Simulation summary

Mn₂SiN₃ in Cmc2₁ | r²SCAN | surface energy weighted by Wulff facet area fractions 1.52 J/m^2 | fractional area of the dominant set of symmetry-equivalent faces on the Wulff polyhedron 30 % | flatness of the minimum-surface-energy crystal shape 1.01 | elongation of the crystal's equilibrium form 1.32 | sphericity Ψ of the equilibrium particle shape 0.88 | energy of formation of a 5 nm nanocrystal -0.669 eV/atom
K3Ir9In3Sn8 in R32 | r²SCAN | surface energy weighted by Wulff facet area fractions 0.26 J/m^2 | fractional area of the dominant set of symmetry-equivalent faces on the Wulff polyhedron 75 % | elongation of the crystal's equilibrium form 1
Pb₂Sc₁₄N₁₀S₃ in P6̄m2 | r²SCAN | surface energy weighted by Wulff facet area fractions 0.67 J/m^2 | fractional area of the dominant set of symmetry-equivalent faces on the Wulff polyhedron 68 % | flatness of the minimum-surface-energy crystal shape 3.95 | elongation of the crystal's equilibrium form 1 | sphericity Ψ of the equilibrium particle shape 0.65 | energy of formation of a 5 nm nanocrystal -1.835 eV/atom